First-principles data

Calculations on AuPbAs in P213 with DFT (PBEsol) yield a volume of the unit cell (Z = 4) of 278.9 Å³. With HSE06 hybrid DFT, we obtain for CuCdAlS3 in Cm a volume of the unit cell of 249.0 Å³, a number of formula units Z of 2 and a volume per atom of 20.75 Å³. Calculations on B27 TiSi with DFT (PBEsol) yield a volume of the unit cell (Z = 4) of 116.1 Å³. Calculations on InAlPSb in #115 with DFT (PBEsol) yield a volume of the unit cell of 216.1 Å³ and a number of formula units Z of 2.